r2SCAN shifted to the HSE06 gap run on ZnGeF6 (space group P-31c) finished: RI (long-wavelength limit) = 1.47, ε∞ = 2.16, optical constant n at 589 nm = 1.48, birefringence in the long-wavelength limit = 0.004, birefringence at a wavelength of 589 nm = 0.005, Abbe number (νd) = 97
r²SCAN run on In₃AlP₃N (space group Pmm2) finished: lowest optical phonon frequency at Γ (imaginary shown as negative) = 60.11 1/cm
HSE06+SOC run on Ba₂V₂O₇ (space group C2/m), electrons in the conduction band finished: S at carrier concentration 1e+18 cm⁻³ and T = 300 K = -700 μV K⁻¹, S at carrier concentration 1e+19 cm⁻³ and T = 300 K = -502 μV K⁻¹, S at carrier concentration 1e+20 cm⁻³ and T = 300 K = -305 μV K⁻¹, S at carrier concentration 1e+21 cm⁻³ and T = 300 K = -127 μV K⁻¹
r2SCAN+rVV10 run on Ti₃Se₄(101̄0) [P6₃/m] on a CoSi(110) [P2₁3] substrate finished: work of separation per unit area = 1.57 J/m2, closest atomic contact across the interface = 2.29 angstrom, V_CPD = -1.44 eV
r²SCAN run on Fe₈Co₄SiGe₃ (space group P4̄3m) finished: enthalpy of formation = -0.2 eV atom⁻¹
MACE-MPA-0 (machine-learned potential) run on Ta₂NbMo₅ (space group C2/m) finished: lowest optical phonon frequency at Γ (imaginary shown as negative) = 126.5 1/cm
vdW-DF2 run on CaB₂GeO₆ (space group R3̄) finished: mean atomic volume = 11 Å3/atom
r²SCAN run on MgCd2WO6 (space group P21/c) finished: valence-band separation Ev1 − Ev2 = 0.01 eV